DFT results

Q: What does PBEsol give for AlAuSn in Pmmn (periodic 2/2 multilayer)?
A: The mean distance from Sn to its 4 nearest neighbours is 2.873 Å.